{"formula": "Rh(111) on α-cristobalite-structured SiO2(001)", "xc": "r2SCAN+rVV10", "interlayer distance at the interface [Å]": 1.74}
{"formula": "CsMoHP2O9", "sg": "P21/c", "xc": "r2SCAN meta-GGA", "V_zz(Cs) [×10²¹ V/m²]": 4.61, "EFG asymmetry (Cs)": 0.75, "size of the Cs NMR quadrupolar coupling C_Q [MHz]": 0.382, "highest Cs NQR frequency [MHz]": 0.077, "V_zz(Mo) [×10²¹ V/m²]": -8.29, "EFG asymmetry (Mo)": 0.93}